Calculated properties

Crystal & Space group & Case & Functional & Result \\
\hline
cubic InSb (110)/orthorhombic LaInO$_{3}$ (100) heterojunction & - & - & r2SCAN+rVV10 with HSE06 band edges & band offset VBM(film) − VBM(substrate) 2.79 eV; band offset CBM(film) − CBM(substrate) -1.34 eV \\
Zr2Ru3Bi2 & R3m & - & r2SCAN & V/N 19.3 Å3/atom \\
CaSeO$_{4}$ & I4$_{1}$/amd & - & r2SCAN & V/N 13.7 Å3/atom \\
CuPtRhS4 & Imma & at 300 K & r2SCAN & upper cut-off frequency enclosing 50% of the integrated spectral thermal conductivity κ(ω) for 100 nm grains 75 cm-1; upper cut-off frequency enclosing 90% of the integrated spectral thermal conductivity κ(ω) for 100 nm grains 156 cm-1 \\
Ba$_{2}$In$_{5}$As$_{5}$ & Pnma & - & r2SCAN+rVV10 & As 4s-band center vs. VBM (occupied states) -10.76 eV; 4p orbital population per As atom (occupied states) 4.1; As 4p-band center vs. VBM (occupied states) -2.77 eV \\
V4ZnAlC2 & P-6m2 & - & r2SCAN & V/N 11.8 Å3/atom \\
RhAu2Zn3 & P4/mmm & (100) surface, ending in RhAu2 over 3 Zn and, on the other side, ending in 3 Zn over RhAu2 & r2SCAN & mean surface excess energy per unit area 1.46 J/m^2; average isotropic surface stress (positive = tensile) 1.3 N/m \\
tetragonal TlS & I4/mcm & - & self-consistent phonons (a learned potential corrected by r2SCAN+rVV10, on DFT's structure as the potential relaxed it when warm) & temperature above which the structure is dynamically stable by SCPH with a machine-learning potential corrected to r2SCAN 0.0 K; anharmonicity measure σ^A at 600 K without zero-point motion (SCPH, r2SCAN-corrected potential) 0.40; static-limit frequency of the lowest-lying mode that doubles the unit cell, from SCPH at 600 K with a machine-learned potential corrected to the r2SCAN level 13 cm-1; static frequency of the lowest Γ-point optical phonon at 600 K from SCPH with an r2SCAN-corrected potential 20 cm-1; SCPH static frequency of the lowest Γ-point optical mode (if polar) at 600 K with an r2SCAN-corrected MLIP 20 cm-1; lowest static phonon frequency in the supercell at 600 K (SCPH, r2SCAN-corrected potential) 12 cm-1 \\